Computed values

With r2SCAN meta-GGA, we obtain for the La-Fe-Co compound La₂Fe₄Co₁₃ in R3m, #160 a resistivity × MFP, worst axis of 21.7 ×10⁻¹⁶ Ω m² and a spin polarization of the current of 80 %.

With r2SCAN meta-GGA, we obtain for the Y-Sc-Pd compound Y₆ScPd₃ in Cmc2₁, #36 a resistivity × MFP, worst axis of 98.1 ×10⁻¹⁶ Ω m² and a spin polarization of the current of 6 %.

With r2SCAN meta-GGA, we obtain for the scandium cobalt silicide Sc₂Co₃Si in P6₃/mmc, #194 a resistivity × MFP, worst axis of 37.9 ×10⁻¹⁶ Ω m².

Calculations on the Ba-Cu-Au-Bi compound Ba₂CuAu₃Bi₄ in P4̄m2, #115 with r2SCAN+rVV10 yield a resistivity × MFP, worst axis of 78.8 ×10⁻¹⁶ Ω m².

With r2SCAN meta-GGA, we obtain for the nickel gallium germanide Ni₁₅GaGe₄ in P4/mmm, #123 a resistivity × MFP, worst axis of 47.3 ×10⁻¹⁶ Ω m² and a spin polarization of the current of 27 %.

With r2SCAN meta-GGA, we obtain for the Ta-Mo-Pt compound Ta₆Mo₅Pt in Immm, #71 a resistivity × MFP, worst axis of 15.7 ×10⁻¹⁶ Ω m².

Calculations on the yttrium nickel germanide YNi₂Ge in Pnma, #62 with r2SCAN meta-GGA yield a resistivity × MFP, worst axis of 49.8 ×10⁻¹⁶ Ω m².

Calculations on the Pd-Au-Ga compound Pd₂Au₅Ga in Pbam, #55 with r2SCAN meta-GGA yield a resistivity × MFP, worst axis of 20.2 ×10⁻¹⁶ Ω m².

With r2SCAN meta-GGA, we obtain for Mn6GeSi in P4/mmm a resistivity × MFP, worst axis of 30.1 ×10⁻¹⁶ Ω m² and a spin polarization of the current of -37 %.

With r2SCAN meta-GGA, we obtain for the scandium nickel silicide ScNi₂Si₃ in I4/mmm, #139 a resistivity × MFP, worst axis of 37.0 ×10⁻¹⁶ Ω m² and a spin polarization of the current of 19 %.

Calculations on the Cu-Sn compound Cu₃Sn in P6₃/mmc, #194 with r2SCAN meta-GGA yield a resistivity × MFP, worst axis of 10.7 ×10⁻¹⁶ Ω m².

With r2SCAN meta-GGA, we obtain for Ag5GaAl6 in C2/m a resistivity × MFP, worst axis of 15.8 ×10⁻¹⁶ Ω m².

With r2SCAN meta-GGA, we obtain for the zirconium cobalt silicide Zr₃Co₂Si₇ in P2/m, #10 a resistivity × MFP, worst axis of 43.0 ×10⁻¹⁶ Ω m².

With r2SCAN meta-GGA, we obtain for the potassium gold oxide KAu₂O₄ in I4₁/a, #88 a resistivity × MFP, worst axis of 55.7 ×10⁻¹⁶ Ω m² and a spin polarization of the current of -100 %.

With r2SCAN meta-GGA, we obtain for the Ta-Nb-Ru compound Ta₄NbRu in Cmmm, #65 a resistivity × MFP, worst axis of 19.1 ×10⁻¹⁶ Ω m².

With r2SCAN meta-GGA, we obtain for the palladium titanium sulfide PdTi₂S₄ in C2/m, #12 a resistivity × MFP, worst axis of 72.4 ×10⁻¹⁶ Ω m².

Calculations on ordered Hf₃In₀.₅Ga₀.₅ in P4/mmm, #123 with r2SCAN meta-GGA yield a resistivity × MFP, worst axis of 17.1 ×10⁻¹⁶ Ω m².

Calculations on Ca2Ni2Si in Immm with r2SCAN meta-GGA yield a resistivity × MFP, worst axis of 83.7 ×10⁻¹⁶ Ω m².

With r2SCAN meta-GGA, we obtain for the gold tin phosphide Au₄SnP₁₀ in R3m, #160 a resistivity × MFP, worst axis of 337 ×10⁻¹⁶ Ω m².

Calculations on Ni4Zn3In in R-3m with r2SCAN meta-GGA yield a resistivity × MFP, worst axis of 8.27 ×10⁻¹⁶ Ω m².

With r2SCAN meta-GGA, we obtain for the copper gallium silicide Cu₈Ga₂Si in C2/m, #12 a resistivity × MFP, worst axis of 9.68 ×10⁻¹⁶ Ω m².

Calculations on Ni14GaSi in P4/mmm with r2SCAN meta-GGA yield a resistivity × MFP, worst axis of 11.5 ×10⁻¹⁶ Ω m² and a spin polarization of the current of 52 %.

Calculations on the Ca-Ga-Al compound Ca₈GaAl₂ in C2/m, #12 with r2SCAN meta-GGA yield a resistivity × MFP, worst axis of 135 ×10⁻¹⁶ Ω m² and a spin polarization of the current of 57 %.

With r2SCAN meta-GGA, we obtain for Ti6Fe5Pt in Cmmm a resistivity × MFP, worst axis of 12.4 ×10⁻¹⁶ Ω m² and a spin polarization of the current of 70 %.